## BeCd3Te3S [Cm]
GGA-PBEsol results
min. optical phonon freq. at Γ (imag. as negative): 43.36 cm⁻¹

## trigonal cobalt rhodium arsenide CoRhAs2 [P-3m1]
RPA@r2SCAN results
formation energy: -0.31 eV/atom

## sodium in an interstitial site at the Si(110)/SiO2 interface, abrupt-interface model, 1.59×10¹⁴ per cm²
HSE06 results
remark: a lone dopant may differ; an idealized interface; this method failed its lab check
segregation energy relative to bulk silicon: -2.46 eV

## monoclinic Tb2OS2 [P21/c], at 600 K
r²SCAN results
50% thermal conductivity accumulation frequency at 100 nm grain size: 53 cm⁻¹
90% thermal conductivity accumulation frequency at 100 nm grain size: 158 cm⁻¹

## orthorhombic manganese niobate [Pbcn]
r2SCAN+U results
energy above the convex hull: 0.0 meV atom⁻¹
calculated density: 5.26 g/cm^3
lab value: density = 5.28 g/cm³ (manganocolumbite)

## orthorhombic YZr2Zn2 intermetallic [Cmcm]
r²SCAN results
bare Drude plasma energy: 2.48 eV
lowest principal unscreened plasma frequency: 1.70 eV
lowest volume plasmon energy E_p: 14.47 eV
solar energy absorption of an opaque layer: 43 %
visible light transmittance of a 10 nm film: 20 %
hyperbolic bandwidth: 0.00 eV

## tetragonal lanthanum rhodium tin antimonide LaRh2SnSb [P4/nmm]
r²SCAN results
calculated density: 8.96 g/cm^3

## o-hafnium oxide [Pca21], Ta–La complex (Ta_Hf–La_Hf)
r²SCAN results
remark: the host may rearrange around La_Hf–Ta_Hf(+2); the host may rearrange around La_Hf(+1)
association energy (La_Hf• + Ta_Hf• -> (La_Hf–Ta_Hf)••, energy cost of separating the pair): 0.03 eV

## stannite copper zinc germanium selenide [I-42m], Cu-on-Zn antisite defect, in the growth that favours it most
r2SCAN with HSE06 band edges results
charge-state 0 formation energy (E_F at the VB maximum): 0.45 eV
charge-state -1 formation energy (E_F at the VB maximum): 0.51 eV

## tetragonal Hf2V5Ni3 intermetallic [P4/mmm]
r²SCAN results
net magnetization: 0.00 Bohr magnetons per atom

## triclinic C4H8N3O4P [P1], at 3 GPa
HSE06+BSE results
lowest direct exciton binding energy: 1.419 eV
energy of the first bright exciton: 3.209 eV
BSE refractive index at 589 nm: 1.911

## trigonal Ta2CO [P3m1], on the lattice of Ta2CN
r2SCAN+D3(BJ) results
near-Fermi-level density of states (DOS, window half-width ≈ 0.2 eV): 0.146 states/eV per atom
Drude ħω_p (rms average over x, y and z): 2.625 eV
bare in-plane plasma frequency ω_p,ab: 2.983 eV
Drude plasma energy ħω_p along the c axis: 1.696 eV
ρ × λ (directional average): 42.55 10⁻¹⁶ Ω m²
basal-plane ρλ: 34.03 10⁻¹⁶ Ω m²